hexagonal cadmium(II) telluride was studied in PBE, where its unit cell volume (4 atoms) equals 145.8 Å³. Pt₂Re₂S₇Se [P3m1, no. 156] was studied in PBE+D3(BJ), where its unit cell volume equals 214.5 Å³ and its number of formula units Z equals 1.